With rev-vdW-DF2, we obtain for CrMoO6 (P21/m) a unit cell volume of 197.2 Å³ and a number of atoms in the cell of 16.

With HSE06 hybrid DFT, we obtain for half-Heusler ScPtSb (F-43m) a cell volume V (Z = 4) of 254.4 Å³.

With r2SCAN+U+rVV10, we obtain for BaVO3 (Cmc21) a unit cell volume of 344.2 Å³, a number of formula units Z of 4 and a volume per atom of 17.21 Å³.

Calculations on In3GaP4 (P-43m) with MACE-MPA-0 (machine-learned potential) yield a cell volume of 201.6 Å³ and a number of formula units Z of 1.

With DFT-LDA, we obtain for Al3Sb2As (P3m1) a cell volume (6 atoms) of 157.9 Å³.

Calculations on Rb2LiSbF6 (Fm-3m) with r2SCAN meta-GGA yield a cell volume V of 630.7 Å³, a number of atoms in the cell of 40 and a volume per atom of 15.77 Å³.

Calculations on K3VO4 (I-42m) with r2SCAN meta-GGA yield a cell volume (16 atoms) of 296.2 Å³.

With r2SCAN+rVV10, we obtain for Y6PdBi2 (P-62m) a unit-cell volume of 254.5 Å³ and a number of formula units Z of 1.

With DFT (PBEsol), we obtain for RbAuC2 (P42/mmc) a unit-cell volume (8 atoms) of 211.0 Å³.

With r2SCAN meta-GGA, we obtain for sodium iron arsenide (NaFeAs) (P4/nmm) a unit-cell volume (6 atoms) of 113.2 Å³.

Calculations on YZrZn2 (Fm-3m) with DFT (PBEsol) yield a cell volume (16 atoms) of 314.6 Å³.

With r2SCAN meta-GGA, we obtain for TmFeRh2 (Fm-3m) a unit cell volume of 255.0 Å³ and a number of atoms in the cell of 16.